Calculations on Ga1 In3 Te4 [Cmcm] with HSE06 yield a theoretical Eg (direct) of 0.437 eV. Calculations on In1 O2 S1 Y1 [P4mm] with PBEsol yield a theoretical Eg (direct) of 1.968 eV. In the lab, unstrained RbF (NaCl structure, Fm-3m) shows a band gap of 10.3 eV. Calculations on rock-salt RbF [Fm-3m] (-1% uniaxial strain along [110]) with GLLB-SC yield a theoretical Eg (direct) of 11.58 eV. Calculations on CdAs2 [I4122] (-3% biaxial strain in the (110) plane) with HSE06 yield a theoretical Eg (direct) of 1.626 eV, a ΔE vs. the undeformed cell of 16.05 meV atom⁻¹ and an avg. in-plane stress (+ = tension) of -3.543 GPa. With r2SCAN, we obtain for Rb4 S1 Se1 (101) [P4/mmm] (9.0-Å-thick slab) a theoretical Eg (direct) of 2.202 eV. Calculations on Cd3Se2Te [P3m1] with LC-ωPBE yield a theoretical Eg (direct) of 5.468 eV. With r2SCAN+rVV10, we obtain for Br3 Si1 [R-3] a theoretical Eg (direct) of 4.708 eV. In experiments on Te1 Zn1 (sphalerite, F-43m), the band gap is 2.25 eV (at Γ). Calculations on Te1 Zn1 [P42/mnm] with PBEsol+D3(BJ) yield a theoretical Eg (direct) of 1.248 eV. With DSH, we obtain for BeHg3S4 [P-43m] (at 1 GPa) a theoretical Eg (direct) of 1.617 eV and a median of the energy distribution of optical transitions of 5.719 eV. Calculations on Mg3 N4 Sn1 Sr1 [Cm] with PBEsol yield a theoretical Eg (direct) of 0.941 eV. With PBEsol+D3, we obtain for Mg1 Te2 Zn1 [P3m1] a theoretical Eg (direct) of 1.392 eV. Calculations on B1 In1 N2 [P-4m2] (+1.5% (110) biaxial strain, out-of-plane dimension fixed) with TPSSh yield a theoretical Eg (direct) of 1.279 eV.